Simulation summary

At the HSE06 with spin–orbit coupling level, holes in chalcopyrite MgSiN2 (space group I-42d) shows a Seebeck coefficient at 300 K (doping 1e+18 per cm³) of 686 μV/K, a Seebeck coefficient at 300 K (doping 1e+19 per cm³) of 488 μV/K, a Seebeck coefficient at 300 K (doping 1e+20 per cm³) of 296 μV/K and a Seebeck coefficient at 300 K (doping 1e+21 per cm³) of 140 μV/K.
According to HSE06 with spin–orbit coupling, holes in Zr2La2O7 (space group Cmc21) (remark: The holes are so heavy that they may hop rather than move in bands, which the calculation assumes) has a Seebeck coefficient at 300 K (doping 1e+18 per cm³) of 743 μV/K, a Seebeck coefficient at 300 K (doping 1e+19 per cm³) of 544 μV/K, a Seebeck coefficient at 300 K (doping 1e+20 per cm³) of 348 μV/K and a Seebeck coefficient at 300 K (doping 1e+21 per cm³) of 169 μV/K.